Calculated properties

formula	symmetry	system	method	remark	result	expt.
cubic Mn3B7O13Cl	-	-	r²SCAN+U	-	net spin moment 0.0 μ_B/atom	-
La3InO6	Cmc2_1	300 K	r²SCAN	-	lattice thermal conductivity along the a axis within a single 100 nm grain 2.1 W/m-K; κL along b in a single 100 nm grain 1.9 W/m-K; intragrain lattice thermal conductivity along c for a grain size of 100 nm 2.7 W/m-K	-
Ge3MoN4	Pnc2	-	r²SCAN	-	volumetric mass density 5.87 g/cm3; energy relative to the most stable decomposition products 26 meV atom⁻¹; cohesive energy of the solid 4.79 eV per atom; density of states at the Fermi level 0.07 per eV per atom	-
strontium fluoride (110)/BST50(110) [perovskite (100)] heterostructure, coincidence cell 2	-	-	r²SCAN+rVV10 with HSE06 band edges	-	valence band step from BaSrTi2O6 to SrF2 -2.55 eV; conduction band step from BaSrTi2O6 to SrF2 3.21 eV	-
calcium copper arsenate hydroxide	P2_12_12_1	600 K	r²SCAN	-	a-axis phonon thermal conductivity κph 2.1 W/m-K; b-axis lattice thermal conductivity 1.9 W/m-K; κ_lat (c axis) 1.3 W/m-K	-
Mg4Ag5Zn	P4/mmm	(110) surface, 9.2 Å film	r²SCAN+SOC	doubtful: it includes the strain energy of another functional's geometry	surface energy σ 0.9 J/m²	-
ordered Cd0.75Zn0.25O	Pmn2_1	-	r²SCAN	-	bulk modulus B0 139 GPa	-
CaHf2Pd3	P4/mmm	-	r²SCAN	-	electronic density of states N(EF) with SO coupling 0.63 per eV per atom	-
PuO2(SO4)	P21/c	-	r²SCAN	-	first-neighbor distance r(S–O) 1.47 angstrom; first-neighbor distance r(Pu–O) 1.72 angstrom	-
F-43m BN(110) on Cmcm MgTi2O5(001)	-	-	r²SCAN+rVV10 with HSE06 band edges	-	valence band step from MgTi2O5 to BN 2.11 eV; conduction band step from MgTi2O5 to BN 3.45 eV	-
ZrMn4Al	F-43m	-	r²SCAN	-	C11 121 GPa; C12 15.8 GPa; C44 79.0 GPa	-
antimony trisulfide (100)/tungsten trioxide (001) heterostructure	-	-	r²SCAN+rVV10 with HSE06 band edges	-	valence band step from WO3 to Sb2S3 1.61 eV; conduction band step from WO3 to Sb2S3 1.73 eV	-
Nb4InB2As	P-6m2	-	r²SCAN	-	EFG asymmetry parameter η at the As site 0.00; As quadrupolar coupling constant CQ (absolute value) 26.7 MHz; As NQR frequency ν_NQR (highest line) 13.3 MHz	-
K3(SeO4)F	I4/mcm	F vacancy	r²SCAN with HSE06 band edges	further charges may be stable	number of unpaired spins in charge state +1 0.00; number of unpaired spins in charge state 0 1	-
CaAgZnGe2	I-4m2	-	r²SCAN	-	Re(ε) at 633 nm 0.31; absorptive part ε2 of the complex permittivity for 633 nm light 17	-
NpH3	Cmc21	-	r²SCAN	-	depth of the other spin channel's band edge below the valence band maximum 0.05 eV; E_CBM(opposite spin) − E_CBM 0.03 eV	-
Sc2Sn2O7	C2/m	-	GGA-PBEsol	-	E_f -2.4 eV per atom	-
MgFe3Ru3P4	P-6m2	-	r²SCAN	-	main component Vzz of the EFG tensor at Mg -0.47 ×10²¹ V/m²; EFG asymmetry parameter η at the Mg site 0.07; Mg quadrupolar coupling constant CQ (absolute value) 2.27 MHz; Mg NQR frequency ν_NQR (highest line) 0.679 MHz; main component Vzz of the EFG tensor at Fe -4.08 ×10²¹ V/m²; EFG asymmetry parameter η at the Fe site 0.17	-
RaGeAs2	C2/c	-	HSE06+D3	-	computed direct gap Eg^dir 1.28 eV; computed Eg^SOC 1.16 eV; volumetric mass density 6.63 g/cm3; energy relative to the most stable decomposition products 15 meV atom⁻¹	-
PbTi2O6	Pbcn	-	r²SCANh	-	optical permittivity ε_opt 6.01; frequency of the softest optical mode at the Brillouin-zone center 67 cm⁻¹; maximum zone-center phonon frequency with LO-TO splitting 842 cm⁻¹	-
Nb2ZrTiN4	P3m1	-	SCAN	-	density of states within about 0.2 eV of the Fermi energy 0.329 states/eV per atom	-
w-aluminium nitride	-	Be-Y pair (Be_Al–Y_Al)	HSE	-	total magnetic moment in charge state 0 1 μB; total magnetic moment in charge state -1 0 μB	-
Y2OTe2	Ibam	-	r²SCAN+rVV10	-	bulk/shear modulus ratio 2.47; speed of longitudinal sound waves 4.28 km/s; shear sound velocity 2.20 km/s; vm 2.46 km/s; Debye temperature 251 K; amorphous limit of the lattice thermal conductivity 0.57 W/m-K	-
LuCu3S3	R-3	-	HSE	-	computed direct gap Eg^dir 2.50 eV; computed Eg^SOC 2.49 eV	LuCu3S3 (trigonal, P-3): band gap = 1.5 eV (thermal gap from conductivity)
rhodium(100) with a beryllium oxide (10-10) overlayer	-	-	r²SCAN+rVV10	an idealized interface; this method failed its lab check	clamped-ion inverse interface capacitance -0.8 m²/F; ΔEOT in the optical (ion-clamped) limit -0.3 angstrom	-
SrPtAl2Ge	I4mm	-	r²SCAN	-	CIELAB lightness L* 77; CIELAB a* -2; yellowness (b*) -3; CIELAB chroma C* 4	-
Mn3AlC2	P63/mmc	-	r²SCAN	-	largest site-resolved magnetic moment 2.45 μB; magnetisation μ0M 0.00 T; magnitude of the spin polarization at the Fermi level 0.00 %; energy advantage of parallel spin alignment over the best alternative arrangement -29 meV per magnetic atom	-
Zr3Ti2Ni3	P63/mcm	-	r²SCAN	-	C11 212 GPa; C12 102 GPa; C13 96.7 GPa; C33 202 GPa; C44 31.4 GPa	-
Ba2MnHfSe5	Cmc21	-	r²SCAN+rVV10	-	Ba-projected ⟨ωph⟩ 88 cm⁻¹; Mn-projected ⟨ωph⟩ 165 cm⁻¹; Hf-projected ⟨ωph⟩ 97 cm⁻¹; Se-projected ⟨ωph⟩ 135 cm⁻¹	-
TiNi5Si	P4/mmm	-	r²SCAN	-	imaginary part of the interband dielectric function at 0.5 eV 15; imaginary part of the interband dielectric function at 0.75 eV 20; imaginary part of the interband dielectric function at 1 eV 30; imaginary part of the interband dielectric function at 1.25 eV 47; imaginary part of the interband dielectric function at 1.5 eV 47; imaginary part of the interband dielectric function at 2 eV 41	-
CdBeS2	Pna21	-	r²SCAN	-	atomic volume 19 Å³ per atom	-
ZnVP2O7	P21/c	-	r²SCAN+U	-	maximum sphere-projected spin moment 2.27 μB; altermagnetic stabilisation energy, min E_other − min EAM -4.2 meV per magnetic atom	-